| Crystal | Space group | System | Functional | Result | observed |
|---|---|---|---|---|---|
| Sr3TaAs3O | #62 | - | r2SCAN, harmonic | ratio of the lowest phonon gap's upper edge to its lower (1 if there is no gap) by r2SCAN 1.35; zero-point energy by r2SCAN 31.8 meV per atom; vibrational entropy at 298 K by r2SCAN 289.6 J/(mol K) | - |
| PbTa2O6 | #62 | element: Pb | r2SCAN, harmonic | ratio of the lowest phonon gap's upper edge to its lower (1 if there is no gap) by r2SCAN 1.04; zero-point energy by r2SCAN 61.9 meV per atom; vibrational entropy at 298 K by r2SCAN 210.6 J/(mol K); mean frequency of Pb's vibrations by r2SCAN 65 cm⁻¹; mean force constant of Pb by r2SCAN 76 N/m; root-mean-square displacement of Pb along one axis at 0 K by r2SCAN 0.0382 Å | - |
| ordered Ba3.75Ca0.25OF6 | #8 | - | r2SCAN, harmonic | ratio of the lowest phonon gap's upper edge to its lower (1 if there is no gap) by r2SCAN 1.13; zero-point energy by r2SCAN 34.1 meV per atom; vibrational entropy at 298 K by r2SCAN 355 J/(mol K) | - |
| Fe3SnGe2 | P6/mmm | - | r2SCAN, harmonic | ratio of the lowest phonon gap's upper edge to its lower (1 if there is no gap) by r2SCAN 1; zero-point energy by r2SCAN 32.9 meV per atom; vibrational entropy at 298 K by r2SCAN 193.2 J/(mol K) | - |
| SrAu4Zn6 | #187 | - | r2SCAN, harmonic | ratio of the lowest phonon gap's upper edge to its lower (1 if there is no gap) by r2SCAN 1; zero-point energy by r2SCAN 20.4 meV per atom; vibrational entropy at 298 K by r2SCAN 484 J/(mol K) | - |
| RhPtBe4 | F222 | - | r2SCAN, harmonic | ratio of the lowest phonon gap's upper edge to its lower (1 if there is no gap) by r2SCAN 1; zero-point energy by r2SCAN 62.8 meV per atom; vibrational entropy at 298 K by r2SCAN 117.0 J/(mol K) | - |
| CeGeO4 | #141 | - | r2SCAN, harmonic | ratio of the lowest phonon gap's upper edge to its lower (1 if there is no gap) by r2SCAN 1.35; zero-point energy by r2SCAN 65.2 meV per atom; vibrational entropy at 298 K by r2SCAN 125.4 J/(mol K) | - |
| rock-salt HfN | #225 | - | r2SCAN, harmonic | ratio of the lowest phonon gap's upper edge to its lower (1 if there is no gap) by r2SCAN 2.71; zero-point energy by r2SCAN 58.2 meV per atom; vibrational entropy at 298 K by r2SCAN 46.4 J/(mol K) | standard entropy = 45.66 J/(mol K) (298 K) |
| ordered Ga0.75Al0.25N | #31 | - | r2SCAN, harmonic | ratio of the lowest phonon gap's upper edge to its lower (1 if there is no gap) by r2SCAN 1.16; zero-point energy by r2SCAN 83.4 meV per atom; vibrational entropy at 298 K by r2SCAN 28.8 J/(mol K) | - |
| YCu2ScTe4 | P2/m | - | r2SCAN, harmonic | ratio of the lowest phonon gap's upper edge to its lower (1 if there is no gap) by r2SCAN 1; zero-point energy by r2SCAN 21.9 meV per atom; vibrational entropy at 298 K by r2SCAN 337.6 J/(mol K) | - |
| A15 Nb3Rh | - | - | r2SCAN, harmonic | ratio of the lowest phonon gap's upper edge to its lower (1 if there is no gap) by r2SCAN 1; zero-point energy by r2SCAN 30.6 meV per atom; vibrational entropy at 298 K by r2SCAN 130.8 J/(mol K) | - |
| SrFeTeO6 | #5 | - | harmonic phonons (r2SCAN, with PBEsol+U's Born charges) | ratio of the lowest phonon gap's upper edge to its lower (1 if there is no gap) by r2SCAN 1.01; zero-point energy by r2SCAN 68.9 meV per atom; vibrational entropy at 298 K by r2SCAN 175.5 J/(mol K); harmonic heat capacity at 298 K by r2SCAN 168.3 J/(mol K) | - |
| ordered Mg0.75Cd0.25S | #65 | - | r2SCAN+rVV10, harmonic | ratio of the lowest phonon gap's upper edge to its lower (1 if there is no gap) by r2SCAN 1; zero-point energy by r2SCAN 38.3 meV per atom; vibrational entropy at 298 K by r2SCAN 56.2 J/(mol K) | - |
| Nb3Te4Se2 | #12 | - | r2SCAN+rVV10, harmonic | ratio of the lowest phonon gap's upper edge to its lower (1 if there is no gap) by r2SCAN 1.09; zero-point energy by r2SCAN 27.7 meV per atom; vibrational entropy at 298 K by r2SCAN 327.6 J/(mol K) | - |
| Al2B5 | C2/m | - | r2SCAN, harmonic | ratio of the lowest phonon gap's upper edge to its lower (1 if there is no gap) by r2SCAN 1; zero-point energy by r2SCAN 100.5 meV per atom; vibrational entropy at 298 K by r2SCAN 74.2 J/(mol K) | - |
| Ni4Be2GeSi | P4/mmm | - | r2SCAN, harmonic | ratio of the lowest phonon gap's upper edge to its lower (1 if there is no gap) by r2SCAN 1.22; zero-point energy by r2SCAN 45.8 meV per atom; vibrational entropy at 298 K by r2SCAN 204.8 J/(mol K); harmonic heat capacity per volume at 298 K by r2SCAN 3.57 MJ/(m³·K) | - |
| ordered Mg0.25Hg0.75Te | #215 | - | r2SCAN, harmonic | ratio of the lowest phonon gap's upper edge to its lower (1 if there is no gap) by r2SCAN 1.08; zero-point energy by r2SCAN 18.6 meV per atom; vibrational entropy at 298 K by r2SCAN 100.8 J/(mol K) | - |
| DyCu2BS4 | #152 | element: Dy | r2SCAN, harmonic | ratio of the lowest phonon gap's upper edge to its lower (1 if there is no gap) by r2SCAN 1.13; zero-point energy by r2SCAN 49.0 meV per atom; vibrational entropy at 298 K by r2SCAN 226.4 J/(mol K); mean frequency of Dy's vibrations by r2SCAN 75 cm⁻¹; mean force constant of Dy by r2SCAN 64 N/m; root-mean-square displacement of Dy along one axis at 0 K by r2SCAN 0.0397 Å | - |
| fluorite-type CuAl2 | #225 | - | r2SCAN+rVV10, harmonic | ratio of the lowest phonon gap's upper edge to its lower (1 if there is no gap) by r2SCAN 1; zero-point energy by r2SCAN 43.6 meV per atom; vibrational entropy at 298 K by r2SCAN 74.1 J/(mol K) | - |
| La2MnSb4 | #115 | - | r2SCAN, harmonic | ratio of the lowest phonon gap's upper edge to its lower (1 if there is no gap) by r2SCAN 1.25; zero-point energy by r2SCAN 20.4 meV per atom; vibrational entropy at 298 K by r2SCAN 303.1 J/(mol K) | - |
| YTiNi | #129 | - | r2SCAN, harmonic | ratio of the lowest phonon gap's upper edge to its lower (1 if there is no gap) by r2SCAN 1; zero-point energy by r2SCAN 30.6 meV per atom; vibrational entropy at 298 K by r2SCAN 100.5 J/(mol K) | - |
| Cs2Ca6Au2PbSb3 | #99 | element: Cs | r2SCAN+rVV10, harmonic | ratio of the lowest phonon gap's upper edge to its lower (1 if there is no gap) by r2SCAN 1.1; zero-point energy by r2SCAN 19.5 meV per atom; vibrational entropy at 298 K by r2SCAN 665 J/(mol K); mean frequency of Cs's vibrations by r2SCAN 50 cm⁻¹; mean force constant of Cs by r2SCAN 21 N/m; root-mean-square displacement of Cs along one axis at 0 K by r2SCAN 0.0523 Å | - |
| Ti4TaC5 | #87 | - | r2SCAN, harmonic | ratio of the lowest phonon gap's upper edge to its lower (1 if there is no gap) by r2SCAN 1.1; zero-point energy by r2SCAN 81.0 meV per atom; vibrational entropy at 298 K by r2SCAN 139 J/(mol K) | - |
| MnRu3 | #194 | - | r2SCAN, harmonic | ratio of the lowest phonon gap's upper edge to its lower (1 if there is no gap) by r2SCAN 1; zero-point energy by r2SCAN 34.6 meV per atom; vibrational entropy at 298 K by r2SCAN 117.2 J/(mol K) | - |